Computed values

formula & space group & system & functional & remark & result \\
\hline
monoclinic La$_{4}$Bi$_{3}$Se & No. 13 & - & r²SCAN+rVV10 & - & V$_{zz}$(Se) 0.97 ×10²¹ V/m²; η of the EFG at Se 0.88 \\
crystalline Ru3Re on amorphous Al2O3 with 2 O/nm² between them & - & - & DFT-r2SCAN & a learned potential made the glass & vacuum WF of the gate electrode with the dielectric removed 5.229 eV; unrelaxed work of separation 1.280 J/m² \\
tetragonal Zr$_{2}$Sn & No. 129 & - & DFT-PBEsol & - & second-order elastic constant C$_{33}$ 216.5 GPa; second-order elastic constant C$_{44}$ 46.53 GPa; ν$_{H}$ 0.361 \\
cubic VMo & No. 221 & (310) surface & DFT-PBEsol & - & surface energy per unit area 3.34 J/m² \\
monoclinic C$_{10}$H$_{4}$Ba$_{2}$O$_{9}$ & No. 15 & - & r²SCAN+rVV10 & - & effective mass of holes in the [101] direction 1.3 m_e; hole effective mass m$_{h}$* at 8° to the [10−1] axis 36 m_e \\
trigonal iron trichloride & No. 149 & 300 K & r²SCAN+U+rVV10 & - & median velocity of phonons carrying heat along the worst-conducting direction 1.7 km/s; τ$_{median}$ of heat carriers along the axis of smallest κ 14 ps \\
TiAl$_{3}$(001) (I4/mmm) covered by Co(100) (Fm-3m) & - & - & r²SCAN+rVV10 & - & work per unit area to separate the interface into two free surfaces 4.27 J/m²; minimum atom–atom distance between film and substrate 2.40 angstrom \\
Si with an amorphous Nb$_{0.8}$Ga$_{0.2}$O$_{2.3}$ overlayer & - & - & dielectric-dependent PBE0 & a learned potential made the glass; this method failed its lab check & calculated E$_{g}$ (insulator) 5.597 eV \\
tetragonal CaScPt$_{2}$Al & No. 119 & - & DFT-r2SCAN & - & imaginary dielectric function ε$_{2}$ (interband only) at 0.5 eV 57; imaginary dielectric function ε$_{2}$ (interband only) at 0.75 eV 23; imaginary dielectric function ε$_{2}$ (interband only) at 1 eV 19; imaginary dielectric function ε$_{2}$ (interband only) at 1.25 eV 25; imaginary dielectric function ε$_{2}$ (interband only) at 1.5 eV 16; imaginary dielectric function ε$_{2}$ (interband only) at 2 eV 11 \\
Sb$_{2}$SeS$_{2}$ homobilayer & - & - & r²SCAN+rVV10 & this method failed a lab check: work of separation & energy per unit area required to separate the layers 0.284 J/m² \\
tetragonal BaInAlTe$_{4}$ & No. 125 & V$_\text{Ba}^{×}$, at the Ba-rich extreme & r²SCAN+rVV10 & - & ΔM$_{tot}$ 0.0 μB \\
trigonal HfZr$_{3}$In$_{2}$C$_{2}$ & No. 156 & - & DFT-r2SCAN & - & avg. Bader vol. (Hf) 14.4 Å3; avg. Bader vol. (Zr) 14.6 Å3; avg. Bader vol. (In) 28.9 Å3; avg. Bader vol. (C) 14.8 Å3 \\
DyBi2O4Cl & P4/mmm & - & r²SCAN+SOC & - & carrier concentration n = p in the undoped material at 900 K 2.1e+15 per cm³ \\
rock-salt zirconium(IV) carbide & - & (110)-plane biaxial strain: -3% & DFT (LDA) & - & min. optical phonon freq. at Γ (imag. as negative) 448.7 cm-1 \\
orthorhombic Rh$_{6}$PdPt$_{5}$ & No. 71 & - & DFT-r2SCAN & - & d$_{NN}$(Rh–Pd) 2.73 angstrom; d$_{NN}$(Rh–Pt) 2.73 angstrom; minimum Rh–Rh interatomic distance 2.73 angstrom \\
orthorhombic Rb$_{2}$KU$_{2}$O$_{7}$ & No. 63 & - & r²SCAN+U & - & avg. Bader vol. (Rb) 26.1 Å3; avg. Bader vol. (K) 18.2 Å3; avg. Bader vol. (U) 14.8 Å3; avg. Bader vol. (O) 15.9 Å3 \\